Simulation summary

| Formula | Space group | Method | Volume [Å³/atom] |
|---|---|---|---|
| Ni4Rh3Ir | C2/m | r2SCAN meta-GGA | 12.5 |